HSE06, as a correction to r²SCAN+rVV10 gives a (0 1 0) slab of Ga1 La2 N3 in No. 15 (remark: edges about 0.9 eV deeper on a face of like energy) a surface HSE06 ionisation potential (IP) for the lowest-energy facet of 2.73 eV and a surface electron affinity (EA) from the HSE06 hybrid functional of 0.10 eV.